First-principles data

Li6S2Se in I4/mmm / PET-OMat-S (machine-learned potential) / volume of the conventional unit cell: 292.7 Å³ / number of formula units Z: 2 / volume per atom: 16.26 Å³
YAu3S3 in R-3 / r2SCAN+rVV10 / volume of the conventional unit cell (hexagonal axes, Z = 6): 997.9 Å³